K2CuPd3F12 in C2/m, #12 | r2SCAN+U | energy above the convex hull: 61 meV/atom | volumetric mass density: 3.83 g/cm3
Sb3AsTe3 in R-3m, #166 | r2SCAN+rVV10 | plasmonic quality factor −ε_1/ε_2 at 633 nm: 0.07 | solar absorptance at zero transmittance: 32 % | visible light transmission (VLT) through a 10 nm film: 8 % | bandwidth of hyperbolic dispersion: 0.00 eV | average interband ε₂ between 800 and 2500 nm: 44
Ti6InSn in Amm2, #38, (011) facet, outermost layer TiSn, subsurface Ti and, on the other side, outermost layer Ti, subsurface In | DFT-r2SCAN | average surface energy of the two slab faces: 1.55 J m⁻² | average isotropic surface stress (positive = tensile): 1.5 N/m
La2PtAu in Pmc21, #26 | DFT-PBEsol | volume per atom: 25 Å³/atom
Mg2PaOsO8 in Cmmm, #65 | DFT-r2SCAN | magnetic moment per atom: 0.0 μ_B/atom
Ge4Te3S in R3m, #160 | r2SCAN+rVV10 | magnetic moment per atom: 0.0 μ_B/atom
In4PNSb2 in Amm2, #38 | PET-OMat-S (machine-learned potential) | lowest q = 0 optical phonon frequency ν_opt (minus sign if imaginary): 35.60 1/cm
non-crystalline HfO2, iridium-for-hafnium substitution (IrHf), average over sites | DFT-HSE06 (remark: this method missed its lab check; a learned potential made the glass) | vertical charge transition level above the VBM, charge +1 to 0: 3.05 eV | E_c − E_vert(+1→0): 2.57 eV | vertical charge transition level above the VBM, charge 0 to +1: 0.75 eV | E_c − E_vert(0→+1): 4.87 eV | vertical charge transition level above the VBM, charge 0 to -1: 3.56 eV | E_c − E_vert(0→-1): 2.06 eV